[PET-MAD-S 1.6 (machine-learned potential)] Zr2TiGeO8 [Cm, no. 8]: volume of the conventional unit cell = 316.1 Å³, number of formula units Z = 2
[r²SCAN+rVV10] LaAgTe2 [P2/m]: unit cell volume = 267.3 Å³, number of formula units Z = 2
[r²SCAN] AgBiO2 [C2/c, no. 15]: unit-cell volume = 251.0 Å³, number of formula units Z = 4
[PBEsol] Ru6In5P [Immm, no. 71]: volume of the conventional unit cell = 372.9 Å³, number of formula units Z = 2, volume per atom = 15.54 Å³
[r²SCAN] Ba2CdSbO6 [Fm-3m, no. 225]: unit cell volume (Z = 4) = 597.2 Å³
[AM05] TaRuAl [Cmcm, no. 63]: conventional cell volume = 185.4 Å³, number of formula units Z = 4, volume per atom = 15.45 Å³
[r²SCAN] TiCoAl2 [R3m, no. 160]: unit cell volume (hexagonal axes) = 175.0 Å³, number of formula units Z = 3
[r²SCAN] Mn3Pt4Au [Pmmm, no. 47]: unit cell volume (8 atoms) = 121.3 Å³
[HSE06] Co2Al3 [I4/mmm, no. 139]: unit cell volume = 122.6 Å³, number of formula units Z = 2
[r²SCAN] CdZn2SeTe2 [I-4m2, no. 119]: cell volume (Z = 2) = 342.9 Å³
[r²SCAN+rVV10] MoTeO2F6 [Cm]: cell volume (Z = 2) = 301.8 Å³
[PBE] CrFe3O6 [R3]: conventional cell volume (hexagonal axes) = 302.4 Å³, number of atoms in the cell = 30
[PBEsol] Cd5Mg2Se2Te5 [R3m, no. 160]: cell volume V (hexagonal axes, Z = 3) = 1347 Å³
[PBE+D3(BJ)] TiSn2Se6 [P-3m1]: unit cell volume (9 atoms) = 215.1 Å³, volume per atom = 23.90 Å³
[LAK] NaCl-type YSb: conventional cell volume = 248.5 Å³, number of formula units Z = 4, volume per atom = 31.06 Å³
[r²SCAN] ordered Zn2Sn0.5Si0.5O4 [F-43m, no. 216]: unit cell volume (56 atoms) = 595.1 Å³
[PBE+D3] B2 LaMg [Pm-3m, no. 221]: volume of the unit cell = 59.43 Å³, number of atoms in the cell = 2
[r²SCAN] YAgSi [Pnma, no. 62]: unit cell volume = 240.7 Å³, number of formula units Z = 4
[r²SCAN+U+rVV10] K3CrI3Cl2 [C2/c, no. 15]: cell volume V = 1220 Å³, number of atoms in the cell = 36, volume per atom = 33.90 Å³
[PET-MAD-S 1.6 (machine-learned potential)] Li4NbSnF12 [C2/m, no. 12]: volume of the conventional unit cell (36 atoms) = 382.5 Å³, volume per atom = 10.62 Å³
[PBEsol] CdO [Fm-3m]: unit cell volume = 104.3 Å³, number of formula units Z = 4, volume per atom = 13.04 Å³
[PBE+D3(BJ)] Sn4S5TeSe2 [Pm, no. 6]: volume of the conventional unit cell = 294.4 Å³, number of formula units Z = 1, volume per atom = 24.53 Å³
[rev-vdW-DF2] FeCoTe2 [P-4m2]: unit-cell volume = 85.31 Å³, number of atoms in the cell = 4
[r²SCAN] Ni7Ge [Fm-3m, no. 225]: volume of the conventional unit cell (Z = 4) = 345.9 Å³
[MACE-MPA-0 (machine-learned potential)] W3SeO12 [Pmmm, no. 47]: unit-cell volume = 221.6 Å³, number of atoms in the cell = 16
[PBE] YCr3B4S12 [R32, no. 155]: cell volume V (hexagonal axes) = 1103 Å³, number of atoms in the cell = 60, volume per atom = 18.39 Å³
[r²SCAN] WMoN [P4/nmm, no. 129]: unit cell volume = 71.64 Å³, number of atoms in the cell = 6
[HSE06] SrLa4ON4 [Immm, no. 71]: unit cell volume = 367.0 Å³, number of formula units Z = 2
[LDA] rock-salt YN [Fm-3m]: conventional cell volume = 111.7 Å³, number of formula units Z = 4
[LDA] CaLaPd2As2 [P-3m1, no. 164]: cell volume (6 atoms) = 123.9 Å³
[MACE-MPA-0 (machine-learned potential)] InPb2 [I4/mmm]: unit cell volume (6 atoms) = 181.5 Å³
[HSE06] Zr4NiCu [Cmmm, no. 65]: unit cell volume = 227.5 Å³, number of atoms in the cell = 12, volume per atom = 18.96 Å³